formula	space group	theory	result
Cd6SeTe5	#156	Stillinger-Weber (force field)	volume of the unit cell (12 atoms) 394.7 Å³
NiSnN2	#122	vdW-DF-C09	volume of the unit cell (16 atoms) 206.8 Å³; volume per atom 12.93 Å³
InAlTe2	#122	HSE06	volume of the unit cell 547.9 Å³; number of formula units Z 4; volume per atom 34.25 Å³
Mg2Mn2AsCl5	P-3m1	r2SCAN+U+rVV10	volume of the unit cell (Z = 2) 440.0 Å³
In6N2PAs3	#156	r²SCAN	volume of the unit cell 280.6 Å³; number of formula units Z 1
TaNbC2	#8	PBE	volume of the unit cell 269.9 Å³; number of atoms in the cell 24; volume per atom 11.25 Å³
Mg6Ir	#63	r²SCAN	volume of the unit cell (Z = 4) 562.2 Å³
Ga2AlP2Sb	Imm2	BEEF-vdW	volume of the unit cell (Z = 2) 285.9 Å³
BiTi2O6	P-1	r2SCAN+rVV10	volume of the unit cell 413.3 Å³; number of atoms in the cell 36; volume per atom 11.48 Å³
Mg3Cd2HgTe6	#156	PET-MAD-S 1.6 (machine-learned potential)	volume of the unit cell (12 atoms) 414.0 Å³
SI	#41	PET-OMAD-S+D3(BJ) (machine-learned potential)	volume of the unit cell (Z = 8) 442.1 Å³; volume per atom 27.63 Å³
Zn2Cd2S2SeTe	#40	PBEsol	volume of the unit cell 794.9 Å³; number of formula units Z 4
NaBH4	#137	HSE06	volume of the unit cell 109.8 Å³; number of atoms in the cell 12
YNi3Al2	Cmmm	PBEsol	volume of the unit cell (12 atoms) 174.1 Å³; volume per atom 14.51 Å³
URh2Ga2	Fmmm	r²SCAN	volume of the unit cell 356.4 Å³; number of formula units Z 4
B5P4Sb	Imm2	PET-MAD-S 1.6 (machine-learned potential)	volume of the unit cell (20 atoms) 255.2 Å³